{"compound": "Li3BiMnO6", "space_group": "C2", "method": "r2SCAN+U", "m_h at 15° to [001] [m_e]": 9.6, "hole mass m_h (⊥ to that direction) [m_e]": 18}
{"compound": "MgV4O10", "space_group": "Amm2", "method": "r2SCAN+U", "percentage lattice strain Δa/a at 1% volume dilatation": 0.24, "Δb/b (%) per 1% ΔV/V": 0.10, "percent c-axis strain at 1% volumetric strain": 0.66}
{"compound": "NiZrO3", "space_group": "R-3, #148", "system": "+1.5% equibiaxial strain in (10-10)", "method": "M06-SX", "maximum spin magnetic moment on a single atom [μ_B]": 1.771}
{"compound": "BaPt2Ga5", "space_group": "Immm, #71", "method": "DFT (r2SCAN)", "DOS(E_F) (with SOC) [per eV per atom]": 0.27}
{"compound": "Ti3Zn2Ga", "space_group": "P4/mmm, #123", "method": "PBEsol+DMFT", "largest persistent d-electron local moment in the paramagnet [μ_B]": 0.466, "max. d-shell μ_inst [μ_B]": 1.767, "effective mass enhancement": 1.431}
{"compound": "Zr3Cu2Zn", "space_group": "Fd-3m, #227", "method": "DFT (r2SCAN)", "color coordinate L*": 83, "CIELAB a*": -3, "b* (CIELAB color)": 10, "chroma C*": 10}
{"compound": "o'-P2O5", "space_group": "Pnma", "system": "interstitial Cu", "method": "DD-RSH-CAM", "remark": "further charges may be stable", "transition level ε(+2/+1) measured from the VBM [eV]": 4.42, "transition level ε(+2/+1) measured down from the CBM [eV]": 5.81, "transition level ε(+1/-1) measured from the VBM [eV]": 6.98, "transition level ε(+1/-1) measured down from the CBM [eV]": 3.25}
{"compound": "Au2CuBi", "space_group": "Fm-3m", "method": "PBEsol+D3", "computed energy band gap [eV]": 0.00}
{"compound": "Ca2MgSbO6", "space_group": "P2_1/c, #14", "method": "DFT (r2SCAN)", "size of the spin moment per oxygen atom with spin-orbit interaction included [μ_B]": 0.16, "total spin moment (SOC included) [μB per formula unit]": 1.00}
{"compound": "Ca3Ti2O7", "space_group": "Imm2, #44", "method": "DFT (r2SCAN)", "remark": "signs depend on the cell's orientation", "ionic contribution to the Pockels coefficient r33 [pm/V]": -23.1, "ionic contribution to the Pockels coefficient r51 [pm/V]": -17.0, "ionic contribution to the Pockels coefficient r23 [pm/V]": -14.1, "ionic contribution to the Pockels coefficient r13 [pm/V]": -10.3, "ionic contribution to the Pockels coefficient r42 [pm/V]": -4.10}
{"compound": "Ti4MoGeSi2", "space_group": "Imm2", "system": "-1.2% biaxial strain in the (001) plane", "method": "DFT (PBEsol)", "cell volume per atom [Å³/atom]": 14.6}
{"compound": "ZrPdPtAu", "space_group": "I-4m2, #119", "method": "DFT (r2SCAN)", "imaginary part of the interband dielectric function at 0.5 eV": 0.59, "imaginary part of the interband dielectric function at 0.75 eV": 5.0, "imaginary part of the interband dielectric function at 1 eV": 7.6, "imaginary part of the interband dielectric function at 1.25 eV": 10, "imaginary part of the interband dielectric function at 1.5 eV": 16, "imaginary part of the interband dielectric function at 2 eV": 26}
{"compound": "ferroelectric tin hypothiodiphosphate", "system": "neutral vacancy on the S sublattice, 2a site (0.56, 0.23, 0.96), S-rich conditions", "method": "DFT (r2SCAN)", "energy of formation [eV]": 1.08}
{"compound": "Ba2CuPoO6", "space_group": "Fm-3m, #225", "method": "hybrid DFT (HSE06)", "computed energy band gap [eV]": 0.00}
{"compound": "Na2ZnPbSn4", "space_group": "P1", "method": "DFT (r2SCAN)", "theoretical density [g/cm3]": 5.68, "energy relative to competing phases [meV per atom]": 25, "cohesive energy (E_coh) [eV atom⁻¹]": 2.58}
{"compound": "BaLa2O2F4", "space_group": "I4/mmm, #139", "method": "DFT (r2SCAN)", "theoretical density [g/cm3]": 5.62, "energy relative to competing phases [meV per atom]": 17, "cohesive energy (E_coh) [eV atom⁻¹]": 6.27}
{"compound": "Cs2SiP2", "space_group": "Ibam, #72", "system": "hole transport", "method": "r2SCAN + SOC", "maximum power factor divided by relaxation time at 300 K [×10¹⁰ W/(m K² s)]": 4.9, "maximum power factor divided by relaxation time at 600 K [×10¹⁰ W/(m K² s)]": 14, "maximum power factor divided by relaxation time at 900 K [×10¹⁰ W/(m K² s)]": 20}
{"compound": "dicalcium hexaborate", "space_group": "P2_1/c, #14", "system": "B-site Be, atomic position 4e: 0.01, 0.25, 0.99", "method": "r2SCAN with HSE06 band edges", "remark": "further charges may be stable", "unpaired-electron count n_unp at a net charge of 0": 1, "unpaired-electron count n_unp at a net charge of -1": 0.00}
{"compound": "beta-silicon nitride", "system": "defect pair of Si-site B and Si-site Ge", "method": "hybrid DFT (HSE06)", "E_bind (p-type limit, E_F = E_v, > 0 is attractive) [eV]": 0.16, "E_bind (E_F = E_v + E_g/2, > 0 is attractive) [eV]": 0.12, "E_bind (neutral defects, > 0 is attractive) [eV]": 0.16}
{"compound": "Na3La2YS6", "space_group": "C2/m", "method": "r2SCAN shifted to the HSE06 gap", "refractive index at 589 nm normal to the ab plane": 2.22, "n_a(589 nm)": 2.36, "b-axis refractive index at 589 nm": 2.36}
{"compound": "Sc3Zr3Ni2", "space_group": "Cm, #8", "method": "DFT (r2SCAN)", "net magnetic moment μ [μB/atom]": 0.00}
{"compound": "Co2NiIrAl4", "space_group": "R-3m, #166", "method": "DFT (r2SCAN)", "net magnetic moment μ [μB/atom]": 0.00}
{"compound": "Cs3NaU3S8", "space_group": "R-3m", "method": "r2SCAN+rVV10", "average Bader volume of Cs [Å³]": 37.4, "average Bader volume of Na [Å³]": 9.2, "average Bader volume of U [Å³]": 19.9, "average Bader volume of S [Å³]": 33.2}
{"compound": "SnZn3Se2Te2", "space_group": "Amm2, #38", "method": "DFT (LDA)", "remark": "doubtful: it includes the strain energy of another functional's geometry", "E_form [eV atom⁻¹]": -0.36}